Calculated properties

crystal; symmetry; method; result
TaWNi6; P-6m2; EAM (force field); "volume of the conventional unit cell 94.35 Å³; number of formula units Z 1"
Ta8Ru3Mg; P4/mmm; MACE-MPA-0 (machine-learned potential); "unit cell volume (12 atoms) 207.1 Å³; volume per atom 17.26 Å³"